Calculated properties

When orthorhombic Co₂Si is calculated with r2SCAN, the bulk elastic modulus is 237 GPa.
When HfZr3P4 (Pm-3m) is calculated with HSE06, the bulk elastic modulus is 148 GPa.
We ran PET-OMat-S (machine-learned potential) on orthorhombic BaLa₂Zn₂ (Cmmm) and found that its bulk elastic modulus is 13 GPa.
When orthorhombic SrSnS₃ (Pnma) is calculated with r2SCAN+rVV10, the bulk elastic modulus is 60 GPa.
When orthorhombic Nb₂Ru (Fmmm) is calculated with r2SCAN, the bulk elastic modulus is 227 GPa.
We ran r2SCAN on orthorhombic Sr₃CaCu₄O₈ (Pmmm) and found that its bulk elastic modulus is 127 GPa.
When monoclinic Hf₂Se₃ (Cc) is calculated with r2SCAN, the bulk elastic modulus is 75 GPa.
When triclinic LuFe₂CrO₆ (P1) is calculated with r2SCAN+U, the bulk elastic modulus is 204 GPa.
We ran vdW-DF3-opt2 on ScAlO3 (R3c) and found that its bulk elastic modulus is 186 GPa. Measurements on ScAlO3 (orthorhombic perovskite, Pnma) find a bulk modulus of 232 GPa (298 K).
We ran HSE06 on cubic ZrPt₄Sn (F4̄3m) and found that its bulk elastic modulus is 211 GPa.
We ran r2SCAN+rVV10 on cubic LiH (Fm3̄m) and found that its bulk elastic modulus is 37 GPa. Experiment gives it a bulk modulus of 32.35 GPa (298 K, adiabatic).
When trigonal CuScSe₂ (P3m1) is calculated with r2SCAN, the bulk elastic modulus is 76 GPa.
We ran PBEsol on AlB2-type NbB₂ and found that its bulk elastic modulus is 302 GPa.
We ran r2SCAN+rVV10 on orthorhombic YCuMnTe₃ (Cmcm) and found that its bulk elastic modulus is 25 GPa.
When Ba3FeSbO7 (I4mm) is calculated with r2SCAN+U, the bulk elastic modulus is 102 GPa.
We ran r2SCAN+rVV10 on orthorhombic WCoP (Pnma) and found that its bulk elastic modulus is 298 GPa.